First-principles data

Compound & Symmetry & Method & ΔH_f [eV per atom] \\
\hline
RuLiO3 & Pmmm & r²SCAN & -1.23 \\
Sr4AgCu3 & Pmm2 & r²SCAN & -0.10 \\